formula; symmetry; method; remark; result
Al3Y3AgCuZn; P-6; PBEsol; -; "unit cell volume 176.5 Å³; number of atoms in the cell 9"
monoclinic BaPBr; Cc; SevenNet-l3i5 (machine-learned potential); doubtful: it relaxed to a cell whose proportions differ from the given one's by over 8%; "unit cell volume 408.2 Å³; number of atoms in the cell 12"
orthorhombic PdNiSi₂; Pmn2₁; r2SCAN; -; "unit cell volume 107.3 Å³; number of formula units Z 2"
tetragonal LiCuBi₂O₂S₂; P4̄m2; MACE-MPA-0+D3(BJ) (machine-learned potential); -; "unit cell volume 126.3 Å³; number of atoms in the cell 8; volume per atom 15.79 Å³"
Mn3Ga4Si3N10; P1; r2SCAN; -; unit cell volume (Z = 1) 217.8 Å³
monoclinic Tl₂CeP₂S₇; P2₁/c; r²SCAN+rVV10; -; "unit cell volume 1205 Å³; number of atoms in the cell 48; volume per atom 25.10 Å³"
tetragonal Ca₄ZnAl; P4/mmm; MACE-MPA-0 (machine-learned potential); -; "unit cell volume 183.7 Å³; number of atoms in the cell 6; volume per atom 30.62 Å³"
monoclinic C₃H₈ClNO₄; P2₁/c; r²SCAN+rVV10; -; "unit cell volume 599.1 Å³; number of atoms in the cell 68"
hexagonal LiHgC₁₂; P6/mmm; r2SCAN; -; unit cell volume (14 atoms) 168.1 Å³
CaCo2As2; I4/mmm; r²SCAN+rVV10; -; "unit cell volume (10 atoms) 159.9 Å³; volume per atom 15.99 Å³"
orthorhombic Nb₃Ag₂; Fmmm; r²SCAN+D3(BJ)-ATM; -; "unit cell volume 349.9 Å³; number of formula units Z 4"
MgAl2GeN4; I-42m; LAK; -; "unit cell volume 178.3 Å³; number of atoms in the cell 16; volume per atom 11.15 Å³"
hexagonal Cs₂Na₁₂Te₇; P6̄; r²SCAN+rVV10; -; "unit cell volume 667.6 Å³; number of formula units Z 1"
rhombohedral ordered Hf₀.₆Zr₀.₄N; R3̄m; PBE; -; "unit cell volume (hexagonal axes) 355.6 Å³; number of atoms in the cell 30"
tetragonal Fe₃Zn₄; I4/mmm; r2SCAN; -; "unit cell volume 180.6 Å³; number of formula units Z 2"
hexagonal MoAsF; P6̄m2; PBE+D3(BJ); -; unit cell volume (6 atoms) 92.46 Å³
CoNi2Au3Sn6; C2/m; r2SCAN; -; "unit cell volume 466.7 Å³; number of atoms in the cell 24"
Ta4C2PS; P-6m2; r²SCAN+SOC; -; "unit cell volume 108.4 Å³; number of formula units Z 1"
CuI; P4/nmm; r²SCAN+rVV10; -; "unit cell volume 104.4 Å³; number of formula units Z 2"
tetragonal Sc₂MgGa₂; P4/mbm; r2SCAN; -; "unit cell volume 198.9 Å³; number of atoms in the cell 10"
wurtzite-derived ZnSiN₂; -; PET-MAD-S 1.6 (machine-learned potential); -; unit cell volume (Z = 4) 164.5 Å³
LaNiCd; Cmcm; PBEsol; -; "unit cell volume 259.2 Å³; number of atoms in the cell 12"
orthorhombic ScZr₅Ni₃; Fmmm; r2SCAN; -; "unit cell volume 1317 Å³; number of atoms in the cell 72"
tetragonal Fe₂TlSe₂; I4/mmm; PET-OMat-S (machine-learned potential); -; "unit cell volume 209.3 Å³; number of formula units Z 2"
cubic Cs₃KSn; I4̄3m; r2SCAN; -; unit cell volume (Z = 8) 3365 Å³
monoclinic ordered LaGaTe₁.₅Se₀.₅; Pm; r2SCAN; -; "unit cell volume (8 atoms) 227.5 Å³; volume per atom 28.43 Å³"
triclinic C₃₂H₂₀CrF₁₀O₄P₂; P1̄; r²SCAN+rVV10; -; unit cell volume (Z = 1) 755.5 Å³
tetragonal AuAl; P4/nmm; r2SCAN; -; "unit cell volume (4 atoms) 67.01 Å³; volume per atom 16.75 Å³"
trigonal Al₆SbAs₅; P3m1; PET-OMat-S (machine-learned potential); -; "unit cell volume (12 atoms) 295.2 Å³; volume per atom 24.60 Å³"
Yb2Ni12P7; P-6; HSE06; -; "unit cell volume 253.7 Å³; number of formula units Z 1"
monoclinic Cs₃PrTb₂S₆; C2/m; r²SCAN+rVV10; -; "unit cell volume (24 atoms) 712.8 Å³; volume per atom 29.70 Å³"
monoclinic FeIrSb₅Te; C2/m; r2SCAN; -; unit cell volume (Z = 4) 784.3 Å³